FeAg3 (space group Pm-3m, no. 221) by AM05 (remark: not the ground state; doubtful: it includes the strain energy of another functional's geometry) -> alloy formation energy referenced to the Fm-3m phases of silver and iron 402.3 meV/atom